Calculations on ZrCo6Ge4Si2 (P-6m2, #187) ((0001) in-plane biaxial strain of +1%) with PET-OMat-S (machine-learned potential) yield a strain energy of 2.761 meV per atom and an average in-plane stress (σxx + σyy)/2 (tensile > 0) of 3.354 GPa.